Simulation summary

compound, symmetry, system, functional, remark, result
Ca₂GeSe₃, No. 71, -, r²SCAN + spin-orbit coupling, -, "undoped Seebeck coefficient (a, 900 K) -317 μV/K; undoped Seebeck coefficient (b, 900 K) -399 μV/K; undoped Seebeck coefficient (c, 900 K) 620 μV/K"
La2PtAg, P21/m, -, r2SCAN, -, resistivity times mean free path along worst axis 23.2 ×10⁻¹⁶ Ω m²
ordered Hf₀.₅Zr₀.₅O₂, No. 65, "interstitial Zr, growth conditions giving the lowest defect formation energy", r²SCAN with HSE06 band edges, further charges may be stable, formation energy with Fermi level at valence band top (charge +4) -12.09 eV; formation energy with Fermi level at valence band top (charge +3) -8.55 eV; formation energy with Fermi level at valence band top (charge +2) -4.97 eV; formation energy with Fermi level at valence band top (charge +1) -0.57 eV; formation energy with Fermi level at valence band top (charge 0) 3.75 eV; formation energy with Fermi level at valence band top (charge -1) 8.39 eV
RuNa₇K₈C₁₆, No. 6, -, r2SCAN, -, density 2.15 g/cm³; energy above competing phases 227 meV/atom; cohesive energy 4.26 eV/atom